Crystal  Space group  Functional  Result
GaAlAsSb  #156  PBEsol  volume of the unit cell 104.0 Å³; number of formula units Z 1
BiNbO2  #166  PBEsol  unit cell volume (hexagonal axes) 213.0 Å³; number of atoms in the cell 12; volume per atom 17.75 Å³
Li2B  R-3m  r2SCAN+D3(BJ)  unit cell volume (hexagonal axes, Z = 6) 252.0 Å³
bismuth selenide iodide (BiSeI)  #12  r2SCAN+D3(BJ)  cell volume (12 atoms) 403.2 Å³; volume per atom 33.60 Å³
Zn3Si2S7  #1  r2SCAN  cell volume V (Z = 1) 247.6 Å³; volume per atom 20.63 Å³
Bi25MnO40  C2  r2SCAN+U  cell volume 2181 Å³; number of formula units Z 2
TiVS2Se2  #156  PBE+D3(BJ)  unit cell volume 113.0 Å³; number of atoms in the cell 6
Li5Ba  #191  r2SCAN  unit cell volume 179.3 Å³; number of atoms in the cell 6; volume per atom 29.88 Å³
NaSb  #123  MACE-MPA-0 (machine-learned potential)  unit cell volume (Z = 1) 52.99 Å³
Li2SrCrO4  I-42m  OFR2  unit cell volume (Z = 2) 185.7 Å³
MnZr4(PO4)6  #148  r2SCAN  conventional cell volume (hexagonal axes) 1493 Å³; number of atoms in the cell 105
NiPd2Se  #63  r2SCAN  volume of the conventional unit cell (16 atoms) 239.4 Å³